According to DFT-PBEsol, PbHg2SeTe2 [Cm] has a unit cell volume of 778.9 Å³ and a number of atoms in the cell of 24.

According to DFT (LDA), Bi12TiO20 [I23] has a unit cell volume of 1004 Å³ and a number of formula units Z of 2.

According to OFR2, Mg3PbSSe3 [Pmm2, orthorhombic] has a unit cell volume of 218.5 Å³ and a number of atoms in the cell of 8.

According to DFT (r2SCAN), Ga2Cu2Te3S [C2, monoclinic] has a unit cell volume of 398.2 Å³ and a number of formula units Z of 2.

According to MACE-MPA-0 (machine-learned potential), Ru8Pt [I4/mmm, tetragonal] has a unit cell volume (18 atoms) of 255.2 Å³.

According to DFT-PBE, AgPt [P63/mmc, hexagonal] has a unit cell volume (Z = 2) of 65.74 Å³.

At the DFT-PBEsol level, Pd6MnV2 [C2/m, monoclinic] (remark: doubtful) shows a unit cell volume of 250.7 Å³ and a number of formula units Z of 2.

At the LAK level, cubic germanium telluride [Fm-3m, cubic] shows a unit cell volume of 228.3 Å³, a number of formula units Z of 4 and a volume per atom of 28.54 Å³.

According to PET-OMat-S (machine-learned potential), Zn2CdO3 [Cm, monoclinic] has a unit cell volume of 332.2 Å³ and a number of formula units Z of 4.

At the DFT (LDA) level, Sc2Zn2S5 [P-3m1, trigonal] shows a unit cell volume of 159.7 Å³ and a number of atoms in the cell of 9.

According to r2SCAN+rVV10, SnInCsTe4 [I-4, tetragonal] has a unit cell volume (Z = 2) of 573.7 Å³.

At the DFT-PBEsol level, ZnNa2KH5 [Immm, orthorhombic] shows a unit cell volume (18 atoms) of 229.1 Å³.

According to DFT (r2SCAN), Cr4N [Cmmm] has a unit cell volume (Z = 2) of 103.1 Å³.

According to DFT (r2SCAN), thortveitite-type scandium disilicate has a unit cell volume (Z = 2) of 253.0 Å³.

At the DFT (r2SCAN) level, ZnHo2BaO5 [Pnma, orthorhombic] shows a unit cell volume (36 atoms) of 490.0 Å³.

At the PET-OMat-S (machine-learned potential) level, Sc4AlN5 [I4/m, tetragonal] shows a unit cell volume of 220.0 Å³ and a number of formula units Z of 2.